DFT results

r2SCAN predicts that RbNaLiSb (R3m) has a volume of the conventional unit cell (hexagonal axes, Z = 3) of 429.8 Å³.
r2SCAN+D3(BJ) gives double perovskite La2ZnIrO6 a volume of the conventional unit cell (Z = 2) of 249.5 Å³ and a volume per atom of 12.47 Å³.
r2SCAN+D3(BJ)-ATM+SOC predicts that AcRhH6 (R-3m, #166) has a volume of the conventional unit cell (hexagonal axes) of 239.2 Å³ and a number of formula units Z of 3.
LAK predicts that Hf2GaC (P6_3/mmc, #194) has a volume of the conventional unit cell of 132.7 Å³ and a number of formula units Z of 2.
r2SCAN predicts that CaGa2WTe6 (P-1) has a volume of the conventional unit cell of 2606 Å³ and a number of atoms in the cell of 80.
r2SCAN predicts that zircon-type yttrium orthoarsenate (I4_1/amd, #141) has a volume of the conventional unit cell (Z = 4) of 315.8 Å³.
PET-MAD-S 1.6 (machine-learned potential) gives Mg3Pb4S7 (R-3m, #166) a volume of the conventional unit cell (hexagonal axes, Z = 3) of 951.9 Å³.
rVV10 gives β-lithium aluminide (Fd-3m, #227) a volume of the conventional unit cell of 255.4 Å³ and a number of atoms in the cell of 16.
r2SCAN gives TiAuAl (F-43m, #216) a volume of the conventional unit cell of 223.1 Å³ and a number of formula units Z of 4.
r2SCAN gives K2MgZrO4 (C2/m) a volume of the conventional unit cell of 218.9 Å³ and a number of atoms in the cell of 16.
HSE06+D3 predicts that Hf5SSe8Te (Cm, #8) has a volume of the conventional unit cell of 779.6 Å³ and a number of formula units Z of 2.
rVV10 predicts that Pb2H6Zn (P2_1/c, #14) has a volume of the conventional unit cell (Z = 2) of 273.4 Å³.
MACE-MPA-0 (machine-learned potential) predicts that NiCu (Pmmn, #59) has a volume of the conventional unit cell of 45.37 Å³ and a number of formula units Z of 2.
PBE gives baddeleyite-type titanium(IV) oxide a volume of the conventional unit cell of 119.7 Å³ and a number of atoms in the cell of 12.
PET-OMAD-S (machine-learned potential) predicts that Y2LiSb4 (P-4m2, #115) has a volume of the conventional unit cell (7 atoms) of 173.2 Å³.
HISS predicts that Ag2CdSnSe2S2 (Pm, #6) has a volume of the conventional unit cell of 211.1 Å³ and a number of atoms in the cell of 8.
PET-MAD-S 1.6 (machine-learned potential) predicts that ZrNb3C2P2 (P3m1, #156) has a volume of the conventional unit cell (Z = 1) of 113.0 Å³ and a volume per atom of 14.13 Å³.
r2SCAN gives K2Nb2O5F (P4/mmm, #123) a volume of the conventional unit cell (Z = 1) of 130.6 Å³.
r2SCAN+rVV10 gives YPd3H (Pm-3m, #221) a volume of the conventional unit cell (5 atoms) of 70.00 Å³ and a volume per atom of 14.00 Å³.
r2SCAN gives NbNiAs2 (Pnma, #62) a volume of the conventional unit cell (Z = 4) of 247.0 Å³.
PBEsol predicts that Ca4Au2O (P21/m) has a volume of the conventional unit cell of 355.2 Å³ and a number of formula units Z of 2.
WC gives CaMg2Sb2 (P-3m1, #164) a volume of the conventional unit cell (5 atoms) of 138.8 Å³.
PBE+D3(BJ) predicts that MgZnCl4 (C2/m, #12) has a volume of the conventional unit cell (12 atoms) of 259.6 Å³.
HSEsol predicts that Li5GaSe4 (P-42m, #111) has a volume of the conventional unit cell (10 atoms) of 204.6 Å³.
MS-B86bl gives VNb (Cmmm, #65) a volume of the conventional unit cell (4 atoms) of 62.70 Å³.
r2SCAN predicts that V5Te4 (I4/m, #87) (remark: doubtful) has a volume of the conventional unit cell (18 atoms) of 415.0 Å³ and a volume per atom of 23.06 Å³.
LDA gives SbNO (I2_12_12_1, #24) a volume of the conventional unit cell of 226.9 Å³, a number of atoms in the cell of 12 and a volume per atom of 18.91 Å³.
r2SCAN-L predicts that Zr4CrAlN2 (P-6m2) (remark: doubtful) has a volume of the conventional unit cell of 125.9 Å³ and a number of formula units Z of 1.
vdW-DF2 predicts that PbZnSnS3 (P3m1, #156) (remark: doubtful: it relaxed to a cell whose proportions differ from the given one's by over 8%) has a volume of the conventional unit cell (Z = 1) of 167.4 Å³.
r2SCAN gives trigonal dititanium carbide (R-3m, #166) a volume of the conventional unit cell (hexagonal axes) of 118.7 Å³ and a number of formula units Z of 3.
r2SCAN+D3(BJ) gives InGaS2 (P6_3mc, #186) a volume of the conventional unit cell (8 atoms) of 190.5 Å³.
r2SCAN+rVV10 gives AgHg2ScSe3S (Cm, #8) a volume of the conventional unit cell (Z = 2) of 433.0 Å³.